Computed values

Crystal & Space group & Case & Method & Remark & Seebeck coefficient at room temperature and a carrier concentration of 1e+18 cm⁻³ [uV/K] & Seebeck coefficient at room temperature and a carrier concentration of 1e+19 cm⁻³ [uV/K] & Seebeck coefficient at room temperature and a carrier concentration of 1e+20 cm⁻³ [uV/K] & Seebeck coefficient at room temperature and a carrier concentration of 1e+21 cm⁻³ [uV/K] \\
\hline
rhombohedral Cs1 Ho1 S2 & R$\bar{3}$m, no. 166 & valence-band holes & r2SCAN + spin-orbit coupling & - & 524 & 331 & 167 & 65 \\
triclinic dimagnesium diborate & - & valence-band holes & HSE06 + spin-orbit coupling & - & 738 & 539 & 341 & 149 \\
orthorhombic In1 Sr1 & Fdd2, no. 43 & CB electrons & r2SCAN + spin-orbit coupling & The undoped crystal's own electrons and holes change the coefficient by 10 μV/K or more up to 10²⁰ per cm³ at 300 K, up to 10²⁰ at 600 K and up to 10²¹ at 900 K, and the second set's often at heavier doping and lower temperature too. Those values hang on the overlap, and on giving electrons and holes the same relaxation time. r2SCAN can close a real gap. HSE06 gives these bands no gap & -39 & -40 & -47 & -48 \\
cubic Hf3 O8 Si1 & P$\bar{4}$3m, no. 215 & CB electrons & HSE06 + spin-orbit coupling & - & -650 & -452 & -257 & -96 \\
orthorhombic Ba2 Bi2 Mg1 & Ibam, no. 72 & valence-band holes & HSE06 + spin-orbit coupling & - & 421 & 236 & 99 & 30 \\
Th3Sb4 & I-43d & electrons & r2SCAN + spin-orbit coupling & The undoped crystal's own electrons and holes change the coefficient by 10 μV/K or more up to 10¹⁹ per cm³ at 300 K, up to 10²⁰ at 600 K and up to 10²⁰ at 900 K, and the second set's often at heavier doping and lower temperature too. Those values, of which some even have their sign reversed, hang on the gap, and on giving electrons and holes the same relaxation time. r2SCAN usually makes a gap too narrow. HSE06 gives these bands a gap of 0.07 eV & -44 & -186 & -73 & -34 \\
monoclinic O5 P1 Sb1 & C2/c, no. 15 & CB electrons & HSE06 + spin-orbit coupling & - & -430 & -237 & -83 & -21 \\
orthorhombic lanthanum tantalum oxynitride & Fmmm, no. 69 & valence-band holes & HSE06 + spin-orbit coupling & - & 637 & 439 & 242 & 70 \\
cubic Ni3 Sb4 Zr3 & I$\bar{4}$3d, no. 220 & CB electrons & HSE06 + spin-orbit coupling & - & -424 & -231 & -79 & -20 \\
trigonal Cu1 La1 P2 Zn1 & P3m1, no. 156 & valence-band holes & r2SCAN + spin-orbit coupling & The undoped crystal's own electrons and holes change the coefficient by 10 μV/K or more up to 10¹⁸ per cm³ at 300 K, up to 10¹⁹ at 600 K and up to 10²⁰ at 900 K, and the second set's often at heavier doping and lower temperature too. Those values, of which some even have their sign reversed, hang on the gap, and on giving electrons and holes the same relaxation time. r2SCAN usually makes a gap too narrow. HSE06 gives these bands a gap of 0.48 eV & 424 & 263 & 101 & 42 \\
triclinic Ba4 N4 V1 & P$\bar{1}$, no. 2 & CB electrons & HSE06 + spin-orbit coupling & - & -534 & -342 & -170 & -61 \\
Ca3C3Se & P-6m2 & holes & HSE06 + spin-orbit coupling & - & 477 & 286 & 134 & 38 \\